Calculated properties

Task: estimate the DFT-PBEsol result for barium metaniobate (C2/m, no. 12).
Answer: unit cell volume (Z = 2) 278.2 Å³ and volume per atom 15.46 Å³

Q: What does DFT-r2SCAN give for PaGeTe (I4/mmm, no. 139)?
A: The unit cell volume is 302.9 Å³ and the number of formula units Z is 4.

Task: estimate the DFT-PBEsol result for SrPd2In (P6_3/mmc, no. 194).
Answer: unit cell volume 183.7 Å³ and number of atoms in the cell 8

Task: estimate the rVV10 result for ZnSb2P2I2 (R3m).
Answer: unit cell volume (hexagonal axes) 1280 Å³ and number of formula units Z 6

Task: estimate the MACE-MPA-0 (machine-learned potential) result for chalcopyrite cadmium germanium diarsenide (I-42d, no. 122).
Answer: unit cell volume 421.3 Å³, number of formula units Z 4 and volume per atom 26.33 Å³

Q: What does DFT-r2SCAN give for Rb2ZnAlAs2Br (I-4m2, no. 119)?
A: The unit cell volume is 387.2 Å³ and the number of atoms in the cell is 14.

Task: estimate the PBE+D3 result for SrMg (Pm-3m, no. 221).
Answer: unit cell volume 73.17 Å³ and number of formula units Z 1

Q: What does PET-OMat-S+D3(BJ) (machine-learned potential) give for AlIn3PSb3 (R3m, no. 160)?
A: The unit cell volume (hexagonal axes, 24 atoms) is 741.5 Å³.

Q: What does PBE+U give for RbBe3FeF9 (P1, no. 1)?
A: The unit cell volume (Z = 2) is 399.8 Å³.

Q: What does PET-OMat-S (machine-learned potential) give for CoV2 (Fm-3m, no. 225)?
A: The unit cell volume (Z = 4) is 170.2 Å³.

Task: estimate the DFT-PBE result for Cu3O4 (Pm-3n, no. 223).
Answer: unit cell volume (Z = 2) 150.8 Å³

Task: estimate the DFT-PBEsol result for pyrochlore Sc2Si2O7 (Fd-3m).
Answer: unit cell volume 802.2 Å³ and number of formula units Z 8